Simulation summary

compound	space group	method	unit-cell volume (2 atoms) [Å³]
α-zirconium	P63/mmc, hexagonal	MACE-MPA-0 (machine-learned potential)	46.94